DFT results

Q: What does r2SCAN+rVV10 give for the cesium ytterbium iodide CsYbI$_{3}$ in Pnma?
A: The elastic constant (C44) is 8.4 GPa, the elastic constant (C55) is 12.8 GPa and the elastic constant (C66) is 9.1 GPa.

Q: What does r2SCAN+SOC give for CB electrons in silver pyrosulfate in P$\bar{1}$?
A: The Seebeck coefficient at 300 K (doping 1e+18 per cm³) is -405 μV/K, the Seebeck coefficient at 300 K (doping 1e+19 per cm³) is -215 μV/K and the Seebeck coefficient at 300 K (doping 1e+20 per cm³) is -69 μV/K.

Task: estimate the r2SCAN+rVV10 result for the (110) surface plane of intermetallic ScAgCd in I4mm.
Answer: surface energy 1.07 J/m²

Task: estimate the WC result for Mg2SeTe in R-3m (-1.6% biaxial strain in the (0001) plane).
Answer: energy relative to the unstrained cell 4.203 meV/atom and mean in-plane stress, positive in tension -1.867 GPa